Task: estimate the r²SCAN result for B2 PdAl (Pm-3m).
Answer: volumetric mass density 7.81 g/cm3, cohesive energy of the solid 4.74 eV per atom and DOS(EF) 0.293 per eV per atom
When it is measured, the density is 7.812 g/cm³ (cubic, phase stable above 1128 K, X-ray).

Task: estimate the r2SCAN+rVV10 result for alpha-NaOH (Cmcm).
Answer: magnetic moment 0.00 μB per atom